As1 Li1 Yb1 [#194] by r2SCAN -> density 7.16 g/cm³, energy above competing phases 33 meV/atom, cohesive energy 3.33 eV/atom, states at Fermi level 0.25 per eV per atom
Al1 B3 N4 [#186] by PBEsol -> density 3.438 g/cm³, mean distance to the nearest neighbour 1.617 Å, lattice constant a 5.427 Å, lattice constant c 4.373 Å, mean distance from Al to its 4 nearest neighbours 1.819 Å, mean distance from B to its 4 nearest neighbours 1.604 Å